DFT results

monoclinic ordered In0.25Al0.25Ga0.5As0.25Sb0.75 [Pm]; DFT-PBEsol; atomic volume 28.6 Å3/atom
tetragonal La12MgAl3 [P4/mmm]; DFT (r2SCAN); density of states at the Fermi level 1.30 per eV per atom
K2Tl2HgBr6 [C2/m]; hybrid DFT (HSE06); computed smallest direct gap 2.80 eV; computed band gap with SOC 2.73 eV; computed minimum direct band gap with spin-orbit coupling 2.73 eV
monoclinic ordered Mg0.25Cd0.25Hg0.25Zn0.25Te [Pm]; evGW0@r2SCAN; computed VBM–CBM gap 1.81 eV
Mg2TaN3 [Cmc21], (100) surface, 5.1 Å film; TASK; surface electron affinity χ 0.66 eV
tetragonal W3Fe [P4/mmm]; r2SCAN+DMFT at 600 K with a fixed double counting; relative DMFT spectral weight of the magnetic ions at the poorer gap edge (taken as 0 for no gap or a gap set by a wide band) 0.00 %
B20 PtAl [P213], (111) biaxial strain, ε = -1.6%; hybrid DFT (HSE06); atomic volume 14.2 Å3/atom
orthorhombic Y2CuGe [Amm2]; DFT (r2SCAN); shear elastic modulus 49.9 GPa; tensile modulus 123 GPa; Poisson ratio (ν) 0.24; density 5.77 g/cm^3; bulk modulus B 77.7 GPa; universal anisotropy factor AU 0.19
β-Mg2V2O7, As at the O position (site 2 of 7), doped with 3.57% arsenic; DFT (r2SCAN); computed maximum gap around the Fermi energy 1.128 eV; computed E_gap (HOMO-LUMO) 0.321 eV
ScAlF6 [Fm-3m]; r2SCAN+D3(BJ) (remark: doubtful); hole eff. mass (directional harmonic avg.) 2.986 m_e
BaB4O6F2 [P21/c]; DFT (r2SCAN); elastic constant C46 1.9 GPa
zinc-blende ZnSe [F-43m], Fe on Zn's site; r2SCAN with HSE06 band edges; zero-phonon line for electron capture in charge state +1 1.66 eV; Franck-Condon shift dFC for capture of an electron by a center of charge +1 0.22 eV; avg. phonon energy (e⁻ capture at q = +1) 24 meV; lower bound to the Huang-Rhys S factor for electron capture at a centre in charge state +1 8.9; configuration-coordinate crossing-point barrier for electron capture by the +1 charge state 2.42 eV; peak emission energy Eem for electron capture at charge +1 (if radiative) 1.44 eV
tetragonal TiPdPtZn [I-4m2]; DFT (r2SCAN); small-sphere absorption in water over the 400–700 nm range 11 μm²/μm³; small-sphere absorption in water over the 700–1350 nm range 4.2 μm²/μm³
tetragonal SrRu2Ga2C [P4/mmm]; DFT (r2SCAN) (remark: metallic, and in good metals electrons carry most of the heat); K/G 1.43; speed of longitudinal sound waves 5.93 km/s; S-wave velocity VS 3.57 km/s; average sound velocity 3.95 km/s; Debye temperature θD 465 K; κL,min 1.1 W/(m K)
Rb4AuBr3 [Cmmm]; r2SCAN+rVV10 shifted to the HSE06 gap; direct absorption onset at α = 1 μm⁻¹ 3.95 eV; computed blueshift of the absorption onset from the bandgap 0.00 eV; direct absorption onset at α = 10 μm⁻¹ 4.05 eV; direct optical absorption coefficient α at λ = 589 nm 0.00 per μm; maximum theoretical PV efficiency for a 0.5-micrometer-thick absorber (direct absorption only) 0.0 %
rhombohedral VFe2Ni [R-3m]; DFT (r2SCAN); average QTAIM charge of V 0.96 e; average QTAIM charge of Fe -0.22 e; average QTAIM charge of Ni -0.52 e
cubic ordered InAs0.25P0.75 [P-43m]; r2SCAN and r2SCAN+rVV10; ε(0) 13.1
tetragonal La5Al2Ge [I4/mcm]; DFT (r2SCAN); zz component of the Al electric-field-gradient tensor in its principal axis system -1.23 ×10²¹ V/m²; Al NQCC (absolute value) 4.35 MHz; max. NQR freq. (Al) 1.29 MHz; zz component of the Ge electric-field-gradient tensor in its principal axis system -7.63 ×10²¹ V/m²; EFG asymmetry parameter η at the Ge site 0.00
Hf2Ge(112)/TcP3(100); r2SCAN+rVV10 with HSE06 band edges (remark: this method failed a lab check: a barrier's change between two metals on one substrate); electron barrier height 0.240 eV; hole barrier height 0.710 eV
Ga(NO2)(NO3)4 [I-4]; r2SCAN+rVV10; dE_g/dP 166 meV/GPa; computed change in band gap per unit volumetric strain -2.53 eV; computed aV (lowest direct gap) -2.58 eV; bulk modulus B 15.2 GPa
monoclinic GeAs; r2SCAN+D4; interlayer slip barrier per unit area 2.62 meV/Å²
orthorhombic ordered W0.5Mo0.5 [Cmm2], +3% biaxial (001) strain at constant perpendicular cell length; r2SCAN+rVV10; computed VBM–CBM gap 0.00 eV
triclinic C10H6Se2 [P-1]; TM; computed smallest valence-to-conduction band gap at the same k-point 2.498 eV
monoclinic KGdSiTe4 [P21]; r2SCAN+rVV10; net magnetization 0.34 T